Computed values

## GeSi (space group P-6m2)
r2SCAN results
maximum polar-mode LO frequency ωLO: 396 cm^-1

## AgNiCrF6 (space group P-31c)
r²SCAN+U and HSE06 results
maximum polar-mode LO frequency ωLO: 592 cm^-1

## Sc2VO4(AsO4) (space group I-4m2)
r2SCAN results
maximum polar-mode LO frequency ωLO: 964 cm^-1

## Ba2As2TeO9 (space group P-1)
r2SCAN results
maximum polar-mode LO frequency ωLO: 917 cm^-1

## YMgGaS4 (space group Imma)
r2SCAN results
maximum polar-mode LO frequency ωLO: 394 cm^-1

## Y3GaS6 (space group Cmc21)
r2SCAN results
maximum polar-mode LO frequency ωLO: 386 cm^-1

## SrSe3 (space group P-42_1m)
r²SCAN and r²SCAN+rVV10 results
maximum polar-mode LO frequency ωLO: 252 cm^-1

## MgGa2GeO6 (space group C2/c)
r2SCAN results
maximum polar-mode LO frequency ωLO: 870 cm^-1

## Y4C3 (space group I-43d)
r2SCAN results
maximum polar-mode LO frequency ωLO: 583 cm^-1

## Ba5Mo2O10 (space group Cc)
r²SCAN+U and PBEsol+U results
maximum polar-mode LO frequency ωLO: 777 cm^-1

## Ca4Al6O12(SO4) (space group I-4)
r2SCAN results
maximum polar-mode LO frequency ωLO: 1151 cm^-1

## Ag2HgSiSe3S (space group Cm)
r²SCAN and r²SCAN+rVV10 results
maximum polar-mode LO frequency ωLO: 530 cm^-1

## Ba3CaRu2O9 (space group P-3m1)
PBEsol+U results
maximum polar-mode LO frequency ωLO: 758 cm^-1

## Sr2AuRhO6 (space group C2/m)
PBEsol+U results
maximum polar-mode LO frequency ωLO: 690 cm^-1

## beta-Sr2SiO4 (space group P2_1/c)
r2SCAN results
maximum polar-mode LO frequency ωLO: 1025 cm^-1

## Mn2SiO4 (space group Pnma)
r²SCAN+U and HSE06 results
maximum polar-mode LO frequency ωLO: 1027 cm^-1